First-principles data

- Ca2Mg10Al3Ga in C2: HSE06 cell volume 762.6 Å³, number of atoms in the cell 32